Simulation summary

According to DFT-PBEsol, CsTiF3 [Pm-3m] has a conventional cell volume (5 atoms) of 77.59 Å³.